Computed values

Task: estimate the GGA-PBEsol result for hexagonal AsTe (P63/mmc).
Answer: unit cell volume 99.77 Å³, number of formula units Z 2 and volume per atom 24.94 Å³

Task: estimate the MEAM (force field) result for monoclinic Mn2Co2Ni5 (C2/m).
Answer: unit cell volume (Z = 2) 202.1 Å³